Computed values

1. NiSiP (space group P213): r2SCAN volume of the unit cell (Z = 4) 167.6 Å³, volume per atom 13.97 Å³